{"formula": "InOBr on Mo0.75W0.25Se2", "xc": "HSE06 with r2SCAN's spin-orbit shift", "computed Eg(Mo0.75W0.25Se2) [eV]": 1.78, "computed Eg(InOBr) [eV]": 3.65}
{"formula": "tetragonal Au2BrCs3", "sg": "P4/mmm, #123", "case": "(101) slab, 8.0 Å film", "xc": "HSE06", "surface ionisation energy [eV]": 3.20}